Simulation summary

Co6FePt in #123, neutral Co-site vacancy (VCo) (next to 8 Co and 4 Pt), 32-atom cell, from the pure elements by SevenNet-0 (machine-learned potential) -> defect formation enthalpy ΔHf 0.6 eV
AgIn2LiTe4 in #7 by r2SCAN meta-GGA -> formation energy per atom -0.6 eV/atom
BeAsH in R3m by DFT (PBE) -> average volume per atom 18 Å3/atom
zirconium thallium carbide MAX phase by r2SCAN meta-GGA -> density ρ 8.93 g/cm^3, formation energy ΔEcp relative to the most competing phases -63 meV atom⁻¹, cohesion energy 6.02 eV/atom, total DOS at the Fermi energy 0.28 per eV per atom; vs experimental value: density 9.17 g/cm³ (M2AX (211 MAX phase), theoretical density from lattice parameters)
Au2Th in #191 by PBEsol with the coupling to phonons -> Sommerfeld coefficient 4.78 mJ/(mol K²)
BiSbSeTe2 in R3m, sheet, 2 layers by PBEsol+D3(BJ) -> conduction-band effective mass 0.08 m_0
Cl5Cr2Cs2H in #9 by r2SCAN+U+rVV10 -> formation energy per atom -1.5 eV/atom
CoKO2 in #194 by r2SCAN+U -> calculated band gap Eg 2.7 eV
BRu3Ti in #221 by r2SCAN meta-GGA -> magnetic moment per atom 0.0 μB per atom
NaO3RbSi in #4 by r2SCAN meta-GGA -> formation energy per atom -2.5 eV/atom
Mn2MoNbO6 in #146 by r2SCAN+U -> density ρ 5.55 g/cm^3, formation energy ΔEcp relative to the most competing phases 20 meV atom⁻¹
GeK2MgO4 in #82 by r2SCAN+U -> density ρ 3.22 g/cm^3
HP3Sr2Y2 in #166 by HSE06 hybrid DFT -> average volume per atom 24 Å3/atom
rock-salt rubidium chloride in #225, +1.5% biaxial strain in the (001) plane by GW (G₀W₀@PBE) -> calculated minimum vertical band gap 7.673 eV; vs experimental value: unstrained RbCl (rocksalt, Fm-3m): band gap 8.2 eV (80 K, direct, Γ15(3/2)-Γ1 interband threshold, optical absorption)
α-tungsten trioxide in #129, +3% uniaxial strain along [110] by HSE06@PBE (remark: doubtful: the step to a band edge, which was taken from another method's bands, may not hold here) -> calculated band gap Eg 2.1 eV; vs experimental value: unstrained WO3 (P21/c): band gap 2.6 eV
H2S (hydrogen sulfide) in #102 by r2SCAN+D3(BJ) -> density ρ 1.324 g/cm^3, mean nearest-neighbor separation 1.351 Å, lattice constant a 4.601 Å, unit-cell edge length c 4.038 Å, average S-site bond length (2 nearest neighbors) 1.351 Å; vs experimental value: H2S (phase not stated): density 1.217 g/cm³ (78 K)
rutile manganese(II) fluoride in #136 by r2SCAN meta-GGA -> density ρ 3.96 g/cm^3, formation energy ΔEcp relative to the most competing phases -248 meV atom⁻¹, cohesion energy 4.55 eV/atom; vs experimental value: density 3980 kg/m³ (tetragonal, 298 K), cohesive energy 4.44 eV per atom (heats of formation)
AuCuHgI4 in #16, on the lattice of AgCuHgI4 by DFT (PBE) -> hole effective mass (harmonic mean over directions) 0.427 m_0
V3W in Fm-3m by PET-OMAD-S (machine-learned potential) -> formation energy per atom -0.1 eV/atom
CdGeSr in #187 by DFT (PBE) -> average volume per atom 29 Å3/atom
ZnI2 in P63mc by r2SCAN+D4 -> density ρ 4.88 g/cm^3, formation energy ΔEcp relative to the most competing phases 156 meV atom⁻¹; vs experimental value: ZnI2 (I41/acd): density 4.666 g/cm³ (287.2 K)
Ca2O6SrTe in #2 by r2SCAN meta-GGA -> calculated band gap Eg 4.3 eV
MgB2O4 (magnesium metaborate) in #4 by r2SCAN meta-GGA -> density ρ 3.27 g/cm^3, formation energy ΔEcp relative to the most competing phases 47 meV atom⁻¹, cohesion energy 6.35 eV/atom
Ni in Fm-3m by PBE+SOC -> magnetic moment per atom 0.6 μB per atom; vs experimental value: saturation moment per atom 0.6 μB (bulk value)